{"compound": "BaBiSbO₆", "space_group": "P312", "method": "the study of doping limits (r2SCAN, against HSE06's band edges)", "p-type pinning level E_pin − E_VBM [eV]": 1.14, "upper limit of the Fermi level under n-type doping, measured down from the CBM [eV]": -0.69}